First-principles data

AlLa3 in Pm-3m, No. 221 | PBEsol | ρ: 6.32 g/cm^3 | total DOS at the Fermi energy: 1.35 per eV per atom [observed: density = 5.576 g/cm³ (cubic, X-ray density)]
AlSb:Ge ([Ge] = 10^19 cm⁻³, growth temperature 800 °C, anion share 0.5) | VASP (PBEsol with hybrid band edges) | log₁₀ of the valence-band hole concentration in cm⁻³: 18.67 | decimal logarithm of the solubility in atoms per cubic centimetre: 19.93 | chemical-potential supersaturation: -0.209 eV
BeSb2 in C222_1, No. 20 | r²SCAN | formation energy per atom: 0.0 eV atom⁻¹
Li4MnCrN4 in Pmmn | r²SCAN | formation energy per atom: -0.7 eV atom⁻¹